DFT results

Crystal, Space group, System, Theory, Remark, Result, experiment
intermetallic CoNiGa₂, "P4/mmm, tetragonal", P4/mmm order with 11% unlike pairs, MACE-MPA-0 (machine-learned potential), -, ΔE_f -0.3 eV per atom, -
Sr3SiO5, P4/ncc, "Se substituting for O (5-fold site), 1 in 20", r2SCAN, -, energy of substitution 3.2 eV, -
titanium vanadium aluminum boride TiVAl₄B₁₂, "P6mm, hexagonal", -, r2SCAN, -, ΔE_f -0.3 eV per atom, -
Ag₃GaO₈P₂, "C2/m, monoclinic", p-type conduction, HSE06 + SOC, -, maximum S²σ/τ at room temperature 16 ×10¹⁰ W/(m K² s); maximum S²σ/τ at 600 K 17 ×10¹⁰ W/(m K² s); maximum S²σ/τ at 900 K 14 ×10¹⁰ W/(m K² s), -
BaNi2Bi2, I4/mmm, -, r2SCAN, -, cell volume per atom 25 Å³/atom, -
hafnium selenide Hf₂Se₃, "C2/c, monoclinic", -, r2SCAN, -, reflectance dip wavelength 540 nm; reflectance at the dip 20 %, -
intermetallic MgHfZn₂, "P3m1, trigonal", -, r2SCAN, the magnetic order is undecided, largest site-resolved magnetic moment 0.45 Bohr magnetons; magnetic polarization J 0.09 T; absolute spin polarisation at the Fermi level 30 %; energy of the lowest non-ferromagnetic order relative to the ferromagnetic state 1 meV per magnetic atom, -
copper carbide Cu₃C, "P6₃22, hexagonal", -, vdW-DF-C09, -, cell volume per atom 11 Å³/atom, -
potassium tantalum oxide K₅TaO₅, "C2/c, monoclinic", -, r2SCAN, -, hole effective mass along a direction 15° from [101̄] 8.3 m_0, -
Fe2PoBr8, C2/m, -, r2SCAN+U+rVV10, -, hole effective mass along a direction 21° from [101̄] 1.2 m_0; effective hole mass parallel to b 9.3 m_0; hole effective mass along a direction 19° from [101] 12 m_0, -
iridium palladium boride IrPd₃B₂, "C2/m, monoclinic", -, r2SCAN, -, g(E_F) 0.28 per eV per atom, -
Cu4ZnCdAl2Te8, Amm2, +1% biaxial strain in the (001) plane, vdW-DF2, -, DOS near E_F (about ±0.4 eV) 0.496 states/eV per atom, -
yttrium zirconium oxide Y₂ZrO₅, "Cmcm, orthorhombic", temperature: 300, Boltzmann equation in the hybrid HSE06, -, "direction-averaged lattice thermal conductivity κ_lat at room temperature from the HSE06 phonon BTE 11.82 W/(m·K); lowest directional lattice thermal conductivity at room temperature from the Boltzmann transport equation with HSE06 9.20 W/(m·K); anisotropy factor κ_lat(max)/κ_lat(min) at room temperature from the BTE with the HSE06 hybrid functional 1.54; avg. phonon linewidth/frequency (300 K, BTE, HSE06) 1.75 %; fractional contribution of the wave-like channel to κ_ph at room temperature (BTE, HSE06 force constants) 3.81 %", -
lanthanum gold silicide La₅Au₂Si₂, "Cmce, orthorhombic", -, r2SCAN, -, theoretical E_g^SOC 0.00 eV, -
LaO₁₂Sb₅, "R3̄m, rhombohedral", -, r2SCAN, -, second-order elastic constant C11 229 GPa; second-order elastic constant C12 65.7 GPa; second-order elastic constant C13 44.7 GPa; second-order elastic constant C33 128 GPa; second-order elastic constant C44 47.2 GPa; second-order elastic constant C14 1.0 GPa, -
BiCl₂F, "Immm, orthorhombic", -, r2SCAN shifted to the HSE06 gap + SOC, -, n_∞ 2.10; electronic dielectric constant 4.40; optical constant n at 589 nm 2.22; Δn(λ → ∞) 0.414; birefringence at 589 nm 0.479; Abbe no. 11, -
AsSSc₂, "R3̄m, rhombohedral", -, r2SCAN, -, mean atoms-in-molecules (AIM) basin volume for Sc 10.9 Å3; mean atoms-in-molecules (AIM) basin volume for As 28.8 Å3; mean atoms-in-molecules (AIM) basin volume for S 25.9 Å3, -
intermetallic Cu₂AuZn, "P4/mmm, tetragonal", -, r2SCAN, -, density of states at the Fermi level with spin-orbit coupling 0.28 per eV per atom, -
Ni3Sn-type Al₃La, -, -, r2SCAN, -, high-energy cut-off of the phonon spectrum 41 meV, -
RbCr(SO4)2, P-3, at 600 K, r2SCAN+U, -, ρc_v 2.55 MJ/(m³ K), -
zinc beryllium selenide ZnBeSe₂, "Pmn2₁, orthorhombic", at 300 K, r2SCAN, -, lattice contribution to the thermal conductivity parallel to a 21 W/(m·K); lattice thermal conductivity along [010] 16 W/(m·K); κ_lat (c axis) 16 W/(m·K), -
O₃SY₃, "R3̄, rhombohedral", -, r2SCAN, -, highest phonon frequency ω_max 555 cm-1; zone-center wavenumber ν_LO of the highest longitudinal mode 553 cm-1; average phonon frequency 288 cm-1; Debye temperature θ_D from the average phonon frequency 553 K; largest gap in the vibrational density of states (VDOS) 15 cm-1; vibrational energy at 0 K 53.6 meV/atom, -
A15 Nb₃Pt, "Pm3̄n, cubic", -, HSE06, -, theoretical bandgap 0.0 eV, "band gap = 0 eV (A15, a metal, no gap)"
InIr2O6, P21/m, -, r2SCAN, -, electron effective mass m* 3.30 m_0, -